VFeBe4 [P-3m1]
functional: r2SCAN
unit cell volume (12 atoms): 110.3 Å³
volume per atom: 9.190 Å³

SiAl7 [P4/mmm]
functional: BLYP
unit cell volume: 139.5 Å³
number of atoms in the cell: 8
volume per atom: 17.44 Å³

Sn4Cu2La3 [C2/m]
functional: optB88-vdW
unit cell volume (Z = 2): 486.5 Å³
volume per atom: 27.03 Å³

ZrTiCN [P4/mmm]
functional: LDA
unit cell volume: 42.92 Å³
number of formula units Z: 1
volume per atom: 10.73 Å³

Bi2Li4Ba [R-3m]
functional: PBEsol
unit cell volume (hexagonal axes): 535.9 Å³
number of atoms in the cell: 21

Rh2SrSb2 [I4/mmm]
functional: r2SCAN
unit cell volume (Z = 2): 228.5 Å³
volume per atom: 22.85 Å³

Al4Zn2Y2SiGe [Amm2]
functional: PET-OMat-S (machine-learned potential)
unit cell volume (20 atoms): 371.7 Å³

NbZrGe2Sb2 [P4mm]
functional: r2SCAN
unit cell volume: 120.8 Å³
number of atoms in the cell: 6